Simulation summary

r²SCAN+rVV10, without spin-orbit coupling, averaged at 300 K, over all directions run on Rb3TeSe2 in P-62m finished: average hole effective mass = 1.75 mₑ
hybrid DFT (HSE06) run on monoclinic BiCuF5 in C2/c, monoclinic finished: high-frequency relative permittivity = 2.62, refractive index = 1.62, linear birefringence = 0.104, R (below Eg) = 0.056, electronic part of the polarisability (αel) = 9.05 Å³ per formula unit
r²SCAN+rVV10 run on amorphous Ge27Se50S23 (remark: a learned potential made the glass; its conductivities tend to be high) finished: Cahill-Watson-Pohl minimum thermal conductivity at room temperature = 0.25 W/m-K, high-temperature k_min from the Cahill model = 0.26 W/m-K, vL = 2.15 km/s, transverse speed of sound = 1.16 km/s
r²SCAN + spin-orbit coupling run on ScSbTe3 in Pnma, holes (remark: The undoped crystal's own electrons and holes change the coefficient by 10 μV/K or more up to 10¹⁸ per cm³ at 600 K and up to 10¹⁹ at 900 K, and the second set's often at heavier doping and lower temperature too. Those values hang on the gap, and on giving electrons and holes the same relaxation time. r2SCAN usually makes a gap too narrow. HSE06 gives these bands a gap of 0.95 eV) finished: thermoelectric power at 600 K and a carrier density of 1e+18 cm⁻³ = 584 μV/K, thermoelectric power at 600 K and a carrier density of 1e+19 cm⁻³ = 413 μV/K, thermoelectric power at 600 K and a carrier density of 1e+20 cm⁻³ = 224 μV/K, thermoelectric power at 600 K and a carrier density of 1e+21 cm⁻³ = 62 μV/K
vdW-DF3-opt1 run on FeAlGe in P4/nmm finished: c33 = 286.8 GPa, c44 = 67.88 GPa, Poisson's ratio (Voigt–Reuss–Hill average) = 0.259, polycrystalline longitudinal elastic wave velocity vl = 6.351 km/s, transverse wave speed cT in a polycrystalline solid = 3.622 km/s, elastic Debye temperature θD = 496.7 K
DFT (r2SCAN) run on monoclinic Ca8RhAg2 in C2/m, monoclinic finished: interband part of Im ε(ω) at a photon energy of 3 eV = 3.4, interband part of Im ε(ω) at a photon energy of 5 eV = 2.3
r²SCAN+rVV10 run on orthorhombic La7AsP5 in Cmcm, orthorhombic finished: E_hull = 0.0 meV atom⁻¹, E_coh = 5.57 eV atom⁻¹, crystal density = 5.34 g/cm³
DFT (r2SCAN) run on BaRuO4F in P-1, (021) surface, ending in O over O, O, O and BaRuF finished: specific surface energy = 0.17 J/m^2
DFT (r2SCAN) run on cubic Sc3Sn in Pm-3m, cubic finished: formation energy = -0.50 eV atom⁻¹
r²SCAN+rVV10 run on monoclinic BaPdAuBi2 in P21/m, monoclinic finished: mean atoms-in-molecules (AIM) charge on Ba = 1.32 e, mean atoms-in-molecules (AIM) charge on Pd = -0.56 e, mean atoms-in-molecules (AIM) charge on Au = -0.86 e, mean atoms-in-molecules (AIM) charge on Bi = 0.05 e
DFT (r2SCAN) run on rhombohedral Y4Rh9Ge5 in R-3m, rhombohedral, (0001)-oriented surface, outermost layer Ge, subsurface Y finished: work function = 3.63 eV
DFT (PBEsol) run on Mg3N2 in P-3m1 finished: lowest q = 0 optical phonon frequency ν_opt (minus sign if imaginary) = 204.6 1/cm